Computed values

Task: estimate the r²SCAN+U result for lithium plutonium chloride (Li2PuCl6) [P4_2/mnm, No. 136].
Answer: energy above the convex hull 0.0 meV per atom and theoretical density 3.59 g/cm^3

Q: What does HSE give for YNi3Cu2 intermetallic [P6/mmm, No. 191] (-0.75% (0001) biaxial strain)?
A: The electronic DOS in a window of about ±0.2 eV centered on the Fermi energy is 0.412 states/eV per atom, the E_strain is 1.319 meV per atom and the average in-plane stress (tensile positive) is -1.983 GPa.

Q: What does r²SCAN give for the (100) Ag2CdSiSe2S2 surface [C2, No. 5]?
A: The surface energy γ is 0.28 J/m².

Q: What does r²SCAN give for MgB2C2 [Cmce, No. 64]?
A: The bulk elastic modulus is 165 GPa.